At the r2SCAN level, MnCo8 (#139) shows a unit-cell volume of 200.7 Å³ and a number of atoms in the cell of 18.

According to r²SCAN+rVV10, H4SnNBr3 (#146) has a conventional cell volume (hexagonal axes, Z = 3) of 594.8 Å³.

At the PBEsol level, Si5GeC6 (#157) shows a volume of the conventional unit cell (12 atoms) of 133.4 Å³.

According to SevenNet-l3i5+D3(BJ) (machine-learned potential), In3AlSb4 (Cm) has a unit cell volume (16 atoms) of 535.2 Å³.

At the PBEsol level, Pt10NiPd (#10) shows a unit cell volume (12 atoms) of 178.0 Å³.

At the rVV10 level, neon (#223) (remark: doubtful: two programs disagree under rVV10) shows a unit cell volume of 151.6 Å³, a number of atoms in the cell of 8 and a volume per atom of 18.96 Å³.

At the r2SCAN level, YbGaAl (P-3m1) shows a volume of the conventional unit cell (Z = 2) of 123.6 Å³.

According to r2SCAN, Ta11Ru4 (P42/mnm) has a volume of the unit cell (30 atoms) of 506.4 Å³.